DFT results

| Crystal | Space group | Method | Remark | Result |
|---|---|---|---|---|
| PtGeS | Pca2₁, #29 | HSE06 + spin-orbit coupling | - | intrinsic electrical conductivity in the a direction divided by the relaxation time at 900 K 0.0021 ×10¹⁸ per Ω m s; conductivity-to-relaxation-time ratio (undoped, b direction, 900 K) 0.0022 ×10¹⁸ per Ω m s; conductivity-to-relaxation-time ratio (undoped, c direction, 900 K) 0.0024 ×10¹⁸ per Ω m s |
| ThGeTe | I4/mmm, #139 | r2SCAN + spin-orbit coupling | The undoped crystal's own electrons and holes change the coefficient by 10 μV/K or more up to 10²⁰ per cm³ at 300 K, up to 10²¹ at 600 K and up to 10²¹ at 900 K, and the second set's often at heavier doping and lower temperature too. Those values, of which some even have their sign reversed, hang on the overlap, and on giving electrons and holes the same relaxation time. r2SCAN can close a real gap. HSE06 gives these bands no gap | ratio of electrical conductivity to relaxation time at 600 K without doping 180 ×10¹⁸ per Ω m s; ratio of electrical conductivity to relaxation time at 900 K without doping 210 ×10¹⁸ per Ω m s |